Calculated properties

r²SCAN gives Ac₂O₃ [P-3m1] (remark: without LO-TO splitting) a highest-frequency Γ mode without LO–TO splitting of 420 1/cm.
r²SCAN predicts that Rb₂Li₂SiO₄ [P-1] (remark: without LO-TO splitting) has a highest-frequency Γ mode without LO–TO splitting of 972 1/cm.
r²SCAN gives TaW₃Ni₂ [Fmm2] (remark: without LO-TO splitting) a highest-frequency Γ mode without LO–TO splitting of 356 1/cm.
PET-OMat-S (machine-learned potential) predicts that anti-CdCl2-type Cs2O [R-3m] (remark: without LO-TO splitting) has a highest-frequency Γ mode without LO–TO splitting of 261 1/cm.
r²SCAN gives Ti2Cr [Cmcm] (remark: without LO-TO splitting) a highest-frequency Γ mode without LO–TO splitting of 282 1/cm.
HSE06 gives TaCuSi [P6₃/mmc] (remark: without LO-TO splitting) a highest-frequency Γ mode without LO–TO splitting of 450 1/cm.
PET-MAD-S 1.6 (machine-learned potential) predicts that VNbCSn [P-3m1] (remark: without LO-TO splitting) has a highest-frequency Γ mode without LO–TO splitting of 607 1/cm.
PBEsol gives Sc4Se3STe2 [C2] (+2% biaxial strain in the (010) plane) (remark: without LO-TO splitting) a highest-frequency Γ mode without LO–TO splitting of 286 1/cm.
r²SCAN predicts that TiAg [Pmma] (under biaxial strain of +2.4% in the (010) plane) (remark: without LO-TO splitting) has a highest-frequency Γ mode without LO–TO splitting of 198 1/cm.
HSE06 gives PdRu8 [I4/mmm] (remark: without LO-TO splitting) a highest-frequency Γ mode without LO–TO splitting of 251 1/cm.
PBEsol predicts that CsInS₂ [I-4m2] (remark: without LO-TO splitting) has a highest-frequency Γ mode without LO–TO splitting of 285 1/cm.
r²SCAN predicts that HfZr2N [C2] (remark: without LO-TO splitting) has a highest-frequency Γ mode without LO–TO splitting of 506 1/cm.